Calculated properties

crystal & space group & method & result \\
\hline
AgPb2BS4 & Amm2 & r2SCAN+rVV10 & volume of the unit cell (Z = 2) 359.2 Å³ \\
GdNaNi$_{12}$O$_{32}$Zn$_{6}$ & Cm, no. 8 & DFT-HSE06 & volume of the unit cell 1037 Å³; number of atoms in the cell 104 \\
8H-zinc sulphide & - & PBE+D3 & volume of the unit cell (Z = 8) 313.8 Å³ \\
AsO$_{4}$Ta & C2/m, no. 12 & r2SCAN+rVV10 & volume of the unit cell (Z = 4) 333.1 Å³ \\
Hg$_{5}$S$_{4}$Se & Imm2, no. 44 & SevenNet-0+D3(BJ) (machine-learned potential) & volume of the unit cell 533.8 Å³; number of formula units Z 2 \\
LuMg$_{5}$Pd$_{3}$Zn$_{3}$ & Imm2, no. 44 & DFT-r2SCAN & volume of the unit cell (24 atoms) 411.9 Å³; volume per atom 17.16 Å³ \\
phosphorus oxynitride (PON) & Ima2, no. 46 & DFT-HSE06 & volume of the unit cell (Z = 4) 160.3 Å³ \\
MnVO3 & P-1 & r2SCAN+U & volume of the unit cell 106.0 Å³; number of formula units Z 2 \\
Co$_{6}$P$_{4}$Zr & P$\bar{6}$m2, no. 187 & DFT-PBEsol & volume of the unit cell (11 atoms) 122.5 Å³; volume per atom 11.14 Å³ \\
Cd$_{3}$SSe$_{2}$ & I$\bar{4}$m2, no. 119 & MACE-MPA-0 (machine-learned potential) & volume of the unit cell (12 atoms) 346.4 Å³ \\
CdCsGdSe$_{3}$ & Cmcm, no. 63 & r2SCAN+D4 & volume of the unit cell (Z = 4) 766.8 Å³; volume per atom 31.95 Å³ \\
Co$_{2}$Cr$_{9}$Ir & Immm, no. 71 & MACE-MPA-0 (machine-learned potential) & volume of the unit cell 283.2 Å³; number of atoms in the cell 24 \\